Formula; Space group; Functional; Mass that the first step gives off as H2 [%]
orthorhombic SrCa₂H₆; Pnma; DFT-r2SCAN; 1.16